Calculated properties

r²SCAN gives hexagonal LaNi2Cu3 (space group P6/mmm) a minimum Ni–Cu interatomic distance of 2.49 Å and a minimum La–Ni interatomic distance of 2.89 Å. r²SCAN predicts that hexagonal ScCu2Zn (space group P63/mmc) has a minimum Cu–Zn interatomic distance of 2.50 Å and a minimum Sc–Cu interatomic distance of 2.68 Å. r²SCAN predicts that monoclinic Ni7Pt5 (space group C2/m) has a Ni–Ni nearest-neighbor distance of 2.46 Å, a minimum Ni–Pt interatomic distance of 2.53 Å and a Pt–Pt nearest-neighbor distance of 2.65 Å. r²SCAN+rVV10 predicts that cubic Rb2AgScI6 (space group Fm-3m) has a minimum Sc–I interatomic distance of 2.87 Å, a minimum Ag–I interatomic distance of 2.97 Å and a minimum Rb–I interatomic distance of 4.13 Å.